DFT results

AgBaIn (space group #12) | DFT-r2SCAN | hull distance: 58 meV/atom | cohesive energy per atom: 2.85 eV per atom | DOS(EF): 0.43 per eV per atom | bare electronic specific heat coefficient γ: 3.06 mJ/(mol K²) | calculated density: 6.53 g/cm3
Cu3O4Sr (space group #123) | DFT-r2SCAN | hull distance: 38 meV/atom | cohesive energy per atom: 4.42 eV per atom | DOS(EF): 0.16 per eV per atom | bare electronic specific heat coefficient γ: 2.96 mJ/(mol K²) | calculated density: 5.35 g/cm3
WGe2 (space group I4/mmm) | DFT-PBEsol | min. optical phonon freq. at Γ (imag. as negative): 171.1 cm-1 | coefficient of linear expansion at 300 K averaged over the three principal axes: 8.682 ppm/°C | α⊥c(300 K): 7.705 ppm/°C | c-axis coefficient of thermal expansion (CTE) at 300 K: 10.63 ppm/°C | Grüneisen constant γ at 300 K: 1.902 | isobaric heat capacity Cp at T = 300 K: 71.94 J/(mol K)
amorphous (HfO2)0.462(TiO2)0.385(La2O3)0.099(SiO2)0.055 | r2SCAN+rVV10 (remark: a learned potential made the glass) | vibrational entropy at 300 K: 2.38 k_B per atom | zero-point vibrational energy: 69.6 meV/atom
Ca3Ge3Ir2 (space group #63) | DFT-r2SCAN | hull distance: 25 meV/atom | cohesive energy per atom: 4.75 eV per atom | DOS(EF): 0.52 per eV per atom | bare electronic specific heat coefficient γ: 9.76 mJ/(mol K²) | calculated density: 7.14 g/cm3 | formation energy with SOC: -0.723 eV per atom
VGa2 (space group P6222) | PBEsol+DMFT | γel: 10.476 mJ/(mol K²)
BaEuO4V (space group #5) | r2SCAN+U | hull distance: 38 meV/atom | DOS(EF): 0.58 per eV per atom | bare electronic specific heat coefficient γ: 9.52 mJ/(mol K²) | calculated density: 6.90 g/cm3
GaMg2Sr8 (space group #12) | DFT-r2SCAN | hull distance: 47 meV/atom | cohesive energy per atom: 1.95 eV per atom | DOS(EF): 0.68 per eV per atom | bare electronic specific heat coefficient γ: 17.7 mJ/(mol K²) | calculated density: 2.83 g/cm3
MoS3TeZr (space group #156) | PBEsol+DMFT | γel: 5.304 mJ/(mol K²)
C8H10Br2MnN4O2 (space group #15) | r2SCAN+rVV10 | entropy of lattice vibrations at 50 K: 51 J/(mol K) | entropy of lattice vibrations at 100 K: 135 J/(mol K) | entropy of lattice vibrations at 200 K: 273 J/(mol K) | entropy of lattice vibrations at 298 K: 383 J/(mol K) | entropy of lattice vibrations at 600 K: 651 J/(mol K) | entropy of lattice vibrations at 1000 K: 904 J/(mol K)
NiCu2Zn3 (space group P-3m1) | DFT-r2SCAN | hull distance: 9 meV/atom | cohesive energy per atom: 2.96 eV per atom | DOS(EF): 0.33 per eV per atom | bare electronic specific heat coefficient γ: 4.74 mJ/(mol K²) | calculated density: 8.71 g/cm3
NiO6SnTe (space group #163) | r2SCAN+U | entropy of lattice vibrations at 50 K: 5.4 J/(mol K) | entropy of lattice vibrations at 100 K: 27.9 J/(mol K) | entropy of lattice vibrations at 200 K: 89.1 J/(mol K) | entropy of lattice vibrations at 298 K: 145.8 J/(mol K) | entropy of lattice vibrations at 600 K: 277.2 J/(mol K) | entropy of lattice vibrations at 1000 K: 385.2 J/(mol K)